rhombohedral AgCoS2 (R-3m); r2SCAN; valence-band separation E_v1 − E_v2: 0.00 eV
orthorhombic LaScS3 (Pnma), holes; r²SCAN + SOC; max. power factor/τ (T = 300 K): 5.9 ×10¹⁰ W/(m K² s); max. power factor/τ (T = 600 K): 18 ×10¹⁰ W/(m K² s); max. power factor/τ (T = 900 K): 28 ×10¹⁰ W/(m K² s)
orthorhombic Sr3ZrTiRuO9 (Amm2); HSE06; total magnetic moment per atom: 0.13 μB/atom
hexagonal MnZn2 (P6/mmm); r2SCAN; total magnetic moment per atom: 0.00 μB/atom
cubic Cd3BeTe4 (P-43m); r2SCAN (remark: signs depend on the cell's orientation); second harmonic generation (SHG) coefficient d14: 42.6 pm/V
K4Fe2O5 (P21/c), (010) surface, ending in O over O and KFe; r²SCAN+U; local moment on the iron atoms nearest the surface: 3.40 μ_B
tetragonal copper aluminium ditelluride (I-42d), at 300 K; r²SCAN+rVV10; median mean free path of heat carriers: 200 nm; median group velocity v_g of the heat carriers: 2.1 km s⁻¹; median heat-carrier lifetime: 86 ps
SbO2F (Cc), F vacancy, in equilibrium with the phases into which the crystal would decompose; r²SCAN with HSE06 band edges (remark: further charges may be stable); defect formation energy at the valence band maximum (q = +1): -0.53 eV; defect formation energy at the valence band maximum (q = -1): 5.64 eV
tetragonal Li6Po2Se (I4/mmm); r2SCAN; valence-band separation E_v1 − E_v2: 0.00 eV
hexagonal ScInS2 (P6_3/mmc), +1% biaxial strain in the (10-10) plane, other dimensions held; LDA; calculated lowest direct bandgap: 1.364 eV
triclinic NaPuAs2O7 (P1); HSE06; calculated minimum vertical gap between the valence and conduction bands: 3.51 eV
P-43m Cu3VSe4(110) on R3m BaTiO3(11-20); r²SCAN+rVV10; closest atomic contact across the interface: 1.91 Å
baddeleyite (zirconium(IV) oxide), Ga_Zr-V_O pair; r2SCAN; metastable charge-state transition level (+1/0) referenced to the VBM: 3.43 eV; metastable charge-state transition level (0/-1) referenced to the VBM: 2.53 eV
monoclinic Tl2PaCl6 (P2_1/c); HSE06; calculated bandgap energy: 3.31 eV
monoclinic Pu2VCl8 (C2/m); r²SCAN+U+rVV10; magnetization: 0.55 T
hexagonal La7Pd3 (P6_3mc), (10-10)-oriented surface, La termination above 2 La; r2SCAN; outward displacement of the outermost La atoms relative to the slab centre: 0.07 Å